Task: estimate the PET-OMat-S (machine-learned potential) result for barium silver zinc germanide (BaAg2ZnGe) (space group No. 44) (remark: doubtful: it relaxed to a cell whose proportions differ from the given one's by over 8%).
Answer: ΔE_f -0.24 eV atom⁻¹

Q: What does r²SCAN+rVV10 give for C13H9BCl3N (space group No. 2)?
A: The ΔE_f is -0.18 eV atom⁻¹.

Task: estimate the r²SCAN+rVV10 result for C10H12INO6S (space group No. 1).
Answer: ΔE_f -0.26 eV atom⁻¹

Q: What does DFT (PBEsol) give for ordered Mg0.5Cd0.5Ag (space group No. 123)?
A: The ΔE_f is -0.17 eV atom⁻¹.